We ran PBEsol on Cu3As [Pm-3m, no. 221] and found that its cell volume V (4 atoms) is 91.84 Å³.
When AgAsSe2 [R-3m, no. 166] is calculated with PBEsol, the cell volume V (hexagonal axes) is 246.8 Å³ and the number of formula units Z is 3.
When CaNiP2O7 [P-1, no. 2] is calculated with r²SCAN+U, the cell volume V (22 atoms) is 248.8 Å³ and the volume per atom is 11.31 Å³.
When RbFeMo2O8 [P-3m1] is calculated with r²SCANh, the cell volume V (12 atoms) is 208.9 Å³.